| formula | symmetry | method | result |
|---|---|---|---|
| La2ZnO4 | I4/mmm | r2SCAN+rVV10 | volume of the unit cell 202.9 Å³; number of formula units Z 2 |
| TaNbMoP3 | Cm | DFT (PBEsol) | unit cell volume 180.6 Å³; number of atoms in the cell 12 |
| V₂AgO₆ | No. 2 | PET-OMat-S (machine-learned potential) | cell volume (Z = 1) 131.0 Å³ |
| Nb8Sn3AuC4 | Imm2 | HSE06 hybrid DFT | cell volume 494.3 Å³; number of atoms in the cell 32 |
| TiAgAl₃ | No. 156 | DFT (PBEsol) | unit cell volume 88.92 Å³; number of atoms in the cell 5 |
| MnPtNi₂ | No. 123 | DFT (PBEsol) | unit-cell volume 48.47 Å³; number of atoms in the cell 4 |
| Cr₂TaNbO₈ | No. 3 | r2SCAN meta-GGA | conventional cell volume 127.8 Å³; number of formula units Z 1 |
| CdHgTe2 | P-4m2 | RPBE | volume of the conventional unit cell (4 atoms) 153.3 Å³ |
| ordered Cd₀.₅Hg₀.₅S | No. 8 | Stillinger-Weber (force field) | volume of the unit cell 399.7 Å³; number of atoms in the cell 16 |
| HfZr₄TiN₆ | No. 8 | MACE-MPA-0 (machine-learned potential) | unit cell volume (24 atoms) 280.7 Å³ |
| In₅AlN₆ | No. 8 | PET-OMAD-S (machine-learned potential) | conventional cell volume 349.9 Å³; number of atoms in the cell 24 |
| Sc₄In₂BN₇ | No. 107 | MACE-MPA-0 (machine-learned potential) | conventional cell volume 326.5 Å³; number of formula units Z 2 |